Computed values

| crystal | space group | theory | result |
|---|---|---|---|
| A15 Ti3Ir | Pm-3n | HISS | unit cell volume 123.0 Å³; number of atoms in the cell 8; volume per atom 15.37 Å³ |
| PtAg | P-6m2 | DFT (PBEsol) | unit cell volume 31.30 Å³; number of atoms in the cell 2 |